DFT results

crystal, symmetry, case, method, remark, result
CuAuSn2Se4, Fmm2, -, r2SCAN+rVV10, -, single-crystal elastic constant C11 90.0 GPa; single-crystal elastic constant C12 39.3 GPa; single-crystal elastic constant C13 26.3 GPa; single-crystal elastic constant C22 98.7 GPa; single-crystal elastic constant C23 36.4 GPa; single-crystal elastic constant C33 26.5 GPa
Zr3Ti3Ge2Si, P31m, -, hybrid DFT (HSE06), -, density of states N(E) averaged over approximately EF ± 0.4 eV 0.464 states/eV per atom
Pd4Sn, Cmmm, -, DFT (LDA), -, density of states N(E) averaged over approximately EF ± 0.2 eV 0.524 states/eV per atom
Tl4InBr5, I4/m, -, PET-MAD-S 1.6 (machine-learned potential), -, E_form -1.0 eV atom⁻¹
magnesium telluromolybdate, P2_12_12, -, r2SCAN+rVV10, -, E_above_hull 11 meV per atom; cohesive energy of the solid 5.10 eV atom⁻¹; crystallographic density Dx 4.91 g/cm^3; formation energy E_f calculated with spin–orbit coupling (SOC) -2.042 eV atom⁻¹
Na2Sn(C2O4)2, C2/c, holes, HSE06 + SOC, -, thermoelectric power at 900 K and a carrier density of 1e+18 cm⁻³ 793 uV/K; thermoelectric power at 900 K and a carrier density of 1e+19 cm⁻³ 595 uV/K; thermoelectric power at 900 K and a carrier density of 1e+20 cm⁻³ 396 uV/K; thermoelectric power at 900 K and a carrier density of 1e+21 cm⁻³ 192 uV/K
ErIr2Pt, P4/mmm, (111) face, DFT (PBEsol), -, WF 4.3 eV
KNiFe2Br8, P1, -, r2SCAN+U+rVV10, -, E_form -0.9 eV atom⁻¹
MgGeF4, Amm2, -, PET-MAD-S 1.6 (machine-learned potential), without LO-TO splitting, ω_max(Γ) 431 cm-1
YPdIn, P-62m, -, DFT (r2SCAN), -, a-axis resistivity at 300 K 78 uOhm cm; ρ (I ∥ c) at 300 K 30 uOhm cm
Y2TiPd3Ga4, P-4m2, -, DFT (r2SCAN), -, EFG Vzz (Y) 4.38 ×10²¹ V/m²; EFG asymmetry (Y) 0.92; EFG Vzz (Ti) -0.31 ×10²¹ V/m²; EFG asymmetry (Ti) 0.00; absolute value of eQV_zz/h at the titanium nucleus 1.84 MHz; Ti NQR frequency ν_NQR (highest line) 0.394 MHz
InSiO3, P-31m, on the lattice of InGeO3, mTASK, -, electron effective mass m* 0.33 m0